Computed values

In2AsP (space group P-4m2) / PET-OMAD-S (machine-learned potential) / unit cell volume (4 atoms) 107.1 Å³ / volume per atom 26.78 Å³
BiSbAs2 (space group Pm) / GGA-PBEsol / unit cell volume (Z = 1) 104.9 Å³ / volume per atom 26.21 Å³
Sc2VC2 (space group C2/c) / HSE / volume of the conventional unit cell 268.3 Å³ / number of atoms in the cell 20 / volume per atom 13.42 Å³
Ba3La4O9 (space group R32) / r²SCAN / unit cell volume (hexagonal axes, Z = 3) 949.2 Å³
Cs3SbF6 (space group Fm-3m) / GGA-PBE / unit cell volume 1042 Å³ / number of atoms in the cell 40 / volume per atom 26.06 Å³
Al2In2P2AsSb (space group Pmm2) / r2SCAN+D3(BJ)-ATM / unit cell volume 203.0 Å³ / number of atoms in the cell 8
HfZr2As2Te2 (space group R-3m) / r²SCAN / unit cell volume (hexagonal axes, Z = 3) 523.5 Å³ / volume per atom 24.93 Å³
La2BiO2 (space group Ibam) / r²SCAN / conventional cell volume (Z = 8) 956.8 Å³ / volume per atom 23.92 Å³
ordered Sc0.625In0.375N (space group Cmm2) / PET-MAD-S 1.6+D3(BJ) (machine-learned potential) / unit cell volume 372.9 Å³ / number of atoms in the cell 32
WCl4 (tungsten(IV) chloride) (space group C2/m) / SCAN+rVV10 / volume of the unit cell (20 atoms) 458.2 Å³ / volume per atom 22.91 Å³
AuBiF4 (space group I41/amd) / HSE / volume of the unit cell 380.0 Å³ / number of formula units Z 4 / volume per atom 15.83 Å³
Cr2AlB2 (space group P4/mbm) / r²SCAN / cell volume (10 atoms) 90.80 Å³
Ba2IrRhSb2F2 (space group P-4m2) / GGA-PBEsol / volume of the conventional unit cell 175.7 Å³ / number of formula units Z 1 / volume per atom 21.96 Å³
Zr6VTe2 (space group P-62m) / LDA / volume of the unit cell 184.6 Å³ / number of formula units Z 1
AgCu4NiAl2 (space group Pm) / LDA / unit-cell volume 97.50 Å³ / number of formula units Z 1
Cu2ZnSiS4 (CZSiS) (space group C2/m) / r2SCAN+rVV10 / unit cell volume (Z = 4) 588.8 Å³
YAg2 (space group I4/mmm) / revTPSS / unit-cell volume 124.1 Å³ / number of formula units Z 2 / volume per atom 20.69 Å³
ordered Ba0.5Sr0.5O (space group P4/nmm) / r²SCAN / unit-cell volume 154.7 Å³ / number of atoms in the cell 8
K2Mg3SiP4 (space group C222) / GGA-PBEsol / unit cell volume (20 atoms) 474.1 Å³
ZrTi2TaN4 (space group P4mm) / GGA-PBE / unit-cell volume 84.90 Å³ / number of atoms in the cell 8 / volume per atom 10.61 Å³
PtAu2Al6 (space group I4/mmm) / r²SCAN / unit cell volume 319.5 Å³ / number of atoms in the cell 18
NbTi2MoC4 (space group Cmm2) / GGA-PBE / volume of the unit cell (16 atoms) 175.0 Å³
BiMgAsTe4 (space group P21/m) / r2SCAN+rVV10 / unit cell volume (Z = 2) 442.7 Å³ / volume per atom 31.62 Å³
Y4As2Se3 (space group P-6m2) / r²SCAN / unit cell volume (9 atoms) 249.4 Å³
CuFeRh2F12 (space group P-1) / GGA-PBE / volume of the conventional unit cell 206.2 Å³ / number of atoms in the cell 16
TaMnSi2 (space group Immm) / r²SCAN / conventional cell volume (Z = 12) 637.9 Å³
LuRu2B6 (space group Immm) / GGA-PBE / unit cell volume (18 atoms) 177.3 Å³ / volume per atom 9.850 Å³
Ru3Si (space group Fm-3m) / r²SCAN / unit cell volume (Z = 4) 216.6 Å³ / volume per atom 13.54 Å³
Na2LiTaO4 (space group P2/c) / GGA-PBE / volume of the unit cell (16 atoms) 183.0 Å³
Ag2SiO3 (silver metasilicate) (space group Cmcm) / MACE-MPA-0 (machine-learned potential) / unit-cell volume (24 atoms) 367.0 Å³
Cs2EuF5 (space group C2/m) / r²SCAN / unit cell volume (32 atoms) 697.0 Å³
LiCuNbBr7 (space group C2/m) / r2SCAN+rVV10 / cell volume V 1079 Å³ / number of formula units Z 4 / volume per atom 26.98 Å³